| crystal | space group | method | result |
|---|---|---|---|
| tetragonal Mg$_{2}$BeN$_{2}$ | I4/mmm, #139 | revTPSS | cell volume V (Z = 2) 107.5 Å³ |
| cubic Ni$_{4}$Be$_{3}$Si | Im$\bar{3}$m, #229 | DFT (r2SCAN) | cell volume V (16 atoms) 148.8 Å³; volume per atom 9.300 Å³ |